* CsMgAsO4 in R-3: r2SCAN energy above hull 0.0 meV/atom, cohesive energy 4.51 eV/atom, density 4.20 g/cm³